Computed values

Q: What does r²SCAN give for Sc4GaSnN2 (P-6m2)?
A: The stiffness matrix element C11 is 230 GPa, the stiffness matrix element C12 is 64.9 GPa, the stiffness matrix element C13 is 59.9 GPa, the stiffness matrix element C33 is 230 GPa and the stiffness matrix element C44 is 79.0 GPa.

Q: What does r²SCAN give for the (0001) surface of GeVO2 (R-3m) (ending in O over V)?
A: The E_vac − E_F is 5.99 eV.

Q: What does r²SCAN give for ScPtAl (Pnma)?
A: The root-mean-square displacement of scandium atoms along a at 298 K is 0.085 Å, the rms displacement of Sc along the b axis at 298 K is 0.084 Å, the 298 K rms displacement ⟨u_c²⟩^(1/2) of scandium atoms is 0.087 Å, the root-mean-square displacement of platinum atoms along a at 298 K is 0.090 Å, the rms displacement of Pt along the b axis at 298 K is 0.071 Å and the 298 K rms displacement ⟨u_c²⟩^(1/2) of platinum atoms is 0.079 Å.

Q: What does r2SCAN+rVV10 give for CdSb₂O₆ (P4₂/mnm)?
A: The magnetic moment per atom is 0.00 μB/atom.

Q: What does r²SCAN give for ZnAu2Al (P4/mmm) (on the lattice of MgAu2Al)?
A: The basal-plane ρλ is 10.09 10⁻¹⁶ Ω m² and the ρ_0λ along c is 9.336 10⁻¹⁶ Ω m².

Task: estimate the r²SCAN result for RuO(PO₄) (C2/c).
Answer: formation energy relative to the convex hull 7 meV/atom, cohesion energy 5.07 eV atom⁻¹ and density 4.32 g/cm³

Task: estimate the r2SCAN+rVV10 result for NiInTe2 (I-42d).
Answer: Ni local moment 0.47 μB

Q: What does r2SCAN+rVV10 and r2SCAN give for SrCaZnSbAs (Cmc21)?
A: The stiffness matrix element C11 is 112 GPa, the stiffness matrix element C12 is 37.7 GPa, the stiffness matrix element C13 is 19.8 GPa, the stiffness matrix element C22 is 87.9 GPa, the stiffness matrix element C23 is 19.9 GPa and the stiffness matrix element C33 is 85.2 GPa.